{"compound": "stannite CuZn2GaSe4", "space_group": "I-42m", "method": "the study of doping limits (r2SCAN, against HSE06's band edges)", "upper limit of the Fermi level under n-type doping, measured down from the CBM [eV]": 0.54, "p-type Fermi level limit above Ev [eV]": 0.25}
{"compound": "BiNaCs₂O₃", "space_group": "P2₁3, cubic", "method": "the study of doping limits (r2SCAN, against HSE06's band edges)", "upper limit of the Fermi level under n-type doping, measured down from the CBM [eV]": 0.31}